NaAgPb2F11 in P-1 by DFT (r2SCAN) -> cell volume 232.2 Å³, number of formula units Z 1
IrNi2Ag in R-3m by PET-OMat-S (machine-learned potential) -> cell volume (hexagonal axes, Z = 3) 162.5 Å³, volume per atom 13.54 Å³
Fe3Ni2 in P4/mmm by DFT-PBE -> cell volume 114.1 Å³, number of formula units Z 2, volume per atom 11.41 Å³
InCr3S6 in C2/m by r²SCAN+rVV10 -> cell volume (Z = 2) 375.6 Å³
Hf3ZrZn2 in P4/mmm by DFT (r2SCAN) -> cell volume 117.1 Å³, number of atoms in the cell 6
Ti2ZnN MAX phase by DFT (r2SCAN) -> cell volume 104.0 Å³, number of formula units Z 2
Ca2CoO3 in Immm by DFT (r2SCAN) -> cell volume 146.6 Å³, number of atoms in the cell 12
BaBi2S6 in P-31m by MACE-MPA-0 (machine-learned potential) -> cell volume (Z = 1) 280.1 Å³
Y2Cr3Ge5 in C2/c by DFT-PBE -> cell volume 708.8 Å³, number of atoms in the cell 40, volume per atom 17.72 Å³
NbAg2Au2 in Cm by PET-OMat-S (machine-learned potential) -> cell volume 177.8 Å³, number of atoms in the cell 10
CsI2Br in Pnma by DFT (r2SCAN) -> cell volume (16 atoms) 727.8 Å³
luzonite Ga3AlAs4 by DFT (r2SCAN) -> cell volume 182.3 Å³, number of formula units Z 1
Ga3AlN4 in R3m by PET-OMat-S (machine-learned potential) -> cell volume (hexagonal axes, 24 atoms) 275.3 Å³
Cd4S3Te in Amm2 by OFR2 -> cell volume 433.4 Å³, number of formula units Z 2
Al4P3Sb in R3m by DFT (r2SCAN) -> cell volume (hexagonal axes) 540.6 Å³, number of formula units Z 3
Pd3TeSe5 in P31m by DFT-PBEsol -> cell volume (Z = 1) 180.7 Å³, volume per atom 20.08 Å³
Hf2WTe2 in I4/mmm by r²SCAN+rVV10 -> cell volume (10 atoms) 231.5 Å³, volume per atom 23.15 Å³
In4AlP2As3 in I-4m2 by PET-OMat-S (machine-learned potential) -> cell volume (20 atoms) 540.7 Å³
CsKTl2Cl4 in I4mm by DFT (r2SCAN) -> cell volume 495.4 Å³, number of formula units Z 2
Zr3S2Se4 in P-3m1 by r²SCAN+rVV10 -> cell volume (9 atoms) 222.2 Å³
Y4Ag3Cd in P4/mmm by DFT (r2SCAN) -> cell volume (8 atoms) 194.9 Å³
MnAl2O5 in C2/c by r²SCAN+U -> cell volume 288.0 Å³, number of formula units Z 4
Si3C in R3m by DFT (r2SCAN) -> cell volume (hexagonal axes, 12 atoms) 176.6 Å³
C4H16CaCl2N8O4 in P21/c by r²SCAN+rVV10 -> cell volume (Z = 2) 697.2 Å³
MgCo2F6 in P-31m by DFT (LDA) -> cell volume (Z = 1) 93.29 Å³
TiTaFe4SnGe in P4/mmm by DFT (r2SCAN) -> cell volume (Z = 1) 109.4 Å³
LuW2B4 in Immm by DFT (r2SCAN) -> cell volume (14 atoms) 145.5 Å³
KLiRhF5 in C2/c by DFT (r2SCAN) -> cell volume (32 atoms) 447.4 Å³, volume per atom 13.98 Å³
KGaSnSe4 in I222 by rev-vdW-DF2 -> cell volume 430.6 Å³, number of formula units Z 2
Ge5Te6 in R-3m by HSEsol -> cell volume (hexagonal axes, Z = 3) 869.6 Å³
VWRhAu in Pmmm by HSE12 -> cell volume 58.11 Å³, number of atoms in the cell 4, volume per atom 14.53 Å³
Si3GeO8 in Pmmm by rigid-ion Morse (force field) -> cell volume (12 atoms) 103.4 Å³